DFT results

According to r2SCAN+rVV10, ordered Mg0.4Cd0.2Zn0.4Te in I-4m2, #119 has an energy above hull of 15 meV/atom, a cohesive energy of 2.80 eV/atom, a density of 4.91 g/cm³ and a formation energy with spin-orbit coupling of -0.705 eV/atom.
According to r2SCAN+rVV10, LaGd3O4Br4 in Amm2, #38 has an energy above hull of 8 meV/atom, a cohesive energy of 6.11 eV/atom and a density of 6.71 g/cm³.